Within r²SCAN+rVV10, monoclinic NpCl4 (space group C2/m) is found to have a calculated E_g (direct) of 1.25 eV and a calculated SOC-corrected band gap of 1.11 eV. SrC2 (space group C2/m) was studied in HSE06 hybrid DFT, where its calculated E_g (direct) equals 1.19 eV. Within HSE06 hybrid DFT, monoclinic BaZnCrF7 (space group P21/c) is found to have a calculated E_g (direct) of 5.79 eV. Within HSE06 hybrid DFT, Ba2NdNbO6 (space group Fm-3m) (remark: 4f levels left out) is found to have a calculated E_g (direct) of 4.45 eV.